Calculated properties

rock-salt PbSe in Fm$\bar{3}$m, no. 225, hole-type charge carriers | r2SCAN with spin–orbit coupling (remark: The undoped crystal's own electrons and holes change the coefficient by 10 μV/K or more up to 10¹⁸ per cm³ at 300 K, up to 10¹⁹ at 600 K and up to 10²⁰ at 900 K, and the second set's often at heavier doping and lower temperature too. Those values hang on the gap, and on giving electrons and holes the same relaxation time. r2SCAN usually makes a gap too narrow. HSE06 gives these bands a gap of 0.14 eV) | highest power factor over relaxation time (with a coefficient of at least 100 microvolt per K, 300 K) 3.7 ×10¹⁰ W/(m K² s) | highest power factor over relaxation time (with a coefficient of at least 100 microvolt per K, 600 K) 91 ×10¹⁰ W/(m K² s)
HfZr3O8 in P-1, holes | HSE06 with spin–orbit coupling | highest power factor over relaxation time (300 K) 15 ×10¹⁰ W/(m K² s) | highest power factor over relaxation time (600 K) 25 ×10¹⁰ W/(m K² s) | highest power factor over relaxation time (900 K) 34 ×10¹⁰ W/(m K² s)
Bi$_{2}$BaO$_{4}$ in R$\bar{3}$m, no. 166, conduction electrons | HSE06 with spin–orbit coupling | highest power factor over relaxation time (300 K) 17 ×10¹⁰ W/(m K² s) | highest power factor over relaxation time (600 K) 29 ×10¹⁰ W/(m K² s) | highest power factor over relaxation time (900 K) 33 ×10¹⁰ W/(m K² s)
Al(OH)$_{2}$Cl·2H$_{2}$O in C2/c, no. 15, conduction electrons | r2SCAN with spin–orbit coupling | highest power factor over relaxation time (300 K) 2.9 ×10¹⁰ W/(m K² s) | highest power factor over relaxation time (600 K) 8.1 ×10¹⁰ W/(m K² s) | highest power factor over relaxation time (900 K) 15 ×10¹⁰ W/(m K² s)
BiN$_{2}$F$_{3}$ in P2$_{1}$/m, no. 11, hole-type charge carriers | r2SCAN with spin–orbit coupling | highest power factor over relaxation time (300 K) 13 ×10¹⁰ W/(m K² s) | highest power factor over relaxation time (600 K) 19 ×10¹⁰ W/(m K² s) | highest power factor over relaxation time (900 K) 25 ×10¹⁰ W/(m K² s)
SrBaOTe in P4/nmm, no. 129, conduction electrons | r2SCAN with spin–orbit coupling | highest power factor over relaxation time (300 K) 3.3 ×10¹⁰ W/(m K² s) | highest power factor over relaxation time (600 K) 9.0 ×10¹⁰ W/(m K² s) | highest power factor over relaxation time (900 K) 15 ×10¹⁰ W/(m K² s)
BiSbF$_{8}$ in P2$_{1}$/m, no. 11, conduction electrons | HSE06 with spin–orbit coupling | highest power factor over relaxation time (300 K) 4.2 ×10¹⁰ W/(m K² s) | highest power factor over relaxation time (600 K) 11 ×10¹⁰ W/(m K² s) | highest power factor over relaxation time (900 K) 18 ×10¹⁰ W/(m K² s)
NbDyBa$_{2}$O$_{6}$ in Fm$\bar{3}$m, no. 225, conduction electrons | HSE06 | highest power factor over relaxation time (300 K) 38 ×10¹⁰ W/(m K² s) | highest power factor over relaxation time (600 K) 75 ×10¹⁰ W/(m K² s) | highest power factor over relaxation time (900 K) 110 ×10¹⁰ W/(m K² s)
hexagonal La$_{2}$O$_{2}$S in P$\bar{3}$m1, no. 164, conduction electrons | r2SCAN with spin–orbit coupling | highest power factor over relaxation time (with a coefficient of at least 100 microvolt per K, 300 K) 17 ×10¹⁰ W/(m K² s)
HfBa$_{2}$Te$_{2}$S$_{2}$ in I4/mmm, no. 139, hole-type charge carriers | HSE06 with spin–orbit coupling | highest power factor over relaxation time (with a coefficient of at least 100 microvolt per K, 300 K) 3.9 ×10¹⁰ W/(m K² s)
Ba$_{3}$ScCO$_{3}$F$_{7}$ in Cmcm, no. 63, hole-type charge carriers | r2SCAN with spin–orbit coupling (remark: The holes are so heavy that they may hop rather than move in bands, which the calculation assumes) | highest power factor over relaxation time (300 K) 1.1 ×10¹⁰ W/(m K² s) | highest power factor over relaxation time (600 K) 0.75 ×10¹⁰ W/(m K² s) | highest power factor over relaxation time (900 K) 0.67 ×10¹⁰ W/(m K² s)
Pd$_{3}$CaO$_{4}$ in Pm$\bar{3}$n, no. 223, hole-type charge carriers | r2SCAN with spin–orbit coupling (remark: The undoped crystal's own electrons and holes change the coefficient by 10 μV/K or more up to 10²⁰ per cm³ at 300 K, up to 10²¹ at 600 K and up to 10²¹ at 900 K, and the second set's often at heavier doping and lower temperature too. Those values, of which some even have their sign reversed, hang on the overlap, and on giving electrons and holes the same relaxation time. r2SCAN can close a real gap) | highest power factor over relaxation time (300 K) 19 ×10¹⁰ W/(m K² s) | highest power factor over relaxation time (600 K) 32 ×10¹⁰ W/(m K² s) | highest power factor over relaxation time (900 K) 30 ×10¹⁰ W/(m K² s)
RbAsO$_{2}$ in Pbcm, no. 57, conduction electrons | r2SCAN with spin–orbit coupling | highest power factor over relaxation time (300 K) 21 ×10¹⁰ W/(m K² s) | highest power factor over relaxation time (600 K) 35 ×10¹⁰ W/(m K² s) | highest power factor over relaxation time (900 K) 41 ×10¹⁰ W/(m K² s)